Calculated properties

compound	symmetry	theory	energy above the ground-state hull [meV per atom]	crystal binding energy relative to isolated atoms [eV atom⁻¹]	ρ [g/cm3]	formation enthalpy with spin-orbit coupling [eV atom⁻¹]
Li₂MgHfSe₄	P2/m, no. 10	DFT-r2SCAN	17	4.16	5.39	-1.496